First-principles data

Ca$_4$CuAgN$_2$ [Amm2] by DFT-r2SCAN -> elastic stiffness constant C$_{44}$ 31.1 GPa, elastic stiffness constant C$_{55}$ 29.2 GPa, elastic stiffness constant C$_{66}$ 32.2 GPa
C$_4$H$_7$LiO$_6$ [P2$_1$/c] by r2SCAN+rVV10 -> elastic stiffness constant C$_{11}$ 51.5 GPa, elastic stiffness constant C$_{12}$ 5.2 GPa, elastic stiffness constant C$_{13}$ 27.4 GPa, elastic stiffness constant C$_{22}$ 28.2 GPa, elastic stiffness constant C$_{23}$ 3.5 GPa, elastic stiffness constant C$_{33}$ 60.7 GPa
NbTe$_2$ [Fmm2] by r2SCAN+rVV10 (remark: elastically unstable) -> elastic stiffness constant C$_{11}$ 104 GPa, elastic stiffness constant C$_{12}$ 14.1 GPa, elastic stiffness constant C$_{13}$ 31.1 GPa, elastic stiffness constant C$_{22}$ 29.5 GPa, elastic stiffness constant C$_{23}$ 6.6 GPa, elastic stiffness constant C$_{33}$ 101 GPa
Sr$_2$Ca$_4$Sb$_3$F$_2$ [I4/mmm] by r2SCAN+rVV10 -> elastic stiffness constant C$_{11}$ 79.4 GPa, elastic stiffness constant C$_{12}$ 33.7 GPa, elastic stiffness constant C$_{13}$ 25.0 GPa, elastic stiffness constant C$_{33}$ 98.2 GPa, elastic stiffness constant C$_{44}$ 26.8 GPa, elastic stiffness constant C$_{66}$ 38.5 GPa
CaTa$_4$O$_8$ [Cm] by DFT-r2SCAN -> elastic stiffness constant C$_{11}$ 343 GPa, elastic stiffness constant C$_{12}$ 125 GPa, elastic stiffness constant C$_{13}$ 129 GPa, elastic stiffness constant C$_{22}$ 360 GPa, elastic stiffness constant C$_{23}$ 121 GPa, elastic stiffness constant C$_{33}$ 332 GPa
Ba$_3$Si$_2$P$_4$ [C2/c] by r2SCAN+rVV10 -> elastic stiffness constant C$_{11}$ 109 GPa, elastic stiffness constant C$_{12}$ 41.0 GPa, elastic stiffness constant C$_{13}$ 25.2 GPa, elastic stiffness constant C$_{22}$ 94.9 GPa, elastic stiffness constant C$_{23}$ 46.2 GPa, elastic stiffness constant C$_{33}$ 61.2 GPa
YMgRhPd [F$\bar{4}$3m] by DFT-r2SCAN (remark: elastically unstable) -> elastic stiffness constant C$_{11}$ 102 GPa, elastic stiffness constant C$_{12}$ 111 GPa, elastic stiffness constant C$_{44}$ 40.9 GPa
Ba2Sn [Pnma] by DFT-r2SCAN -> elastic stiffness constant C$_{11}$ 25.5 GPa, elastic stiffness constant C$_{12}$ 15.0 GPa, elastic stiffness constant C$_{13}$ 14.7 GPa, elastic stiffness constant C$_{22}$ 38.4 GPa, elastic stiffness constant C$_{23}$ 17.9 GPa, elastic stiffness constant C$_{33}$ 41.1 GPa
HfZrBiP [P6$_3$mc] by DFT-r2SCAN -> elastic stiffness constant C$_{11}$ 180 GPa, elastic stiffness constant C$_{12}$ 72.6 GPa, elastic stiffness constant C$_{13}$ 87.5 GPa, elastic stiffness constant C$_{33}$ 196 GPa, elastic stiffness constant C$_{44}$ 103 GPa
BF3 [P21/c] by r2SCAN+rVV10 -> elastic stiffness constant C$_{44}$ 2.0 GPa, elastic stiffness constant C$_{55}$ 9.6 GPa, elastic stiffness constant C$_{66}$ 4.7 GPa, elastic stiffness constant C$_{15}$ -0.6 GPa, elastic stiffness constant C$_{25}$ -0.3 GPa, elastic stiffness constant C$_{35}$ 4.3 GPa
V$_{12}$Cr [R$\bar{3}$m] by DFT-r2SCAN -> elastic stiffness constant C$_{11}$ 246 GPa, elastic stiffness constant C$_{12}$ 114 GPa, elastic stiffness constant C$_{13}$ 119 GPa, elastic stiffness constant C$_{33}$ 226 GPa, elastic stiffness constant C$_{44}$ 43.0 GPa, elastic stiffness constant C$_{14}$ -1.6 GPa
CuGa$_5$Te$_8$ [C2] by r2SCAN+rVV10 -> elastic stiffness constant C$_{11}$ 74.9 GPa, elastic stiffness constant C$_{12}$ 28.4 GPa, elastic stiffness constant C$_{13}$ 10.9 GPa, elastic stiffness constant C$_{22}$ 58.5 GPa, elastic stiffness constant C$_{23}$ 28.1 GPa, elastic stiffness constant C$_{33}$ 74.9 GPa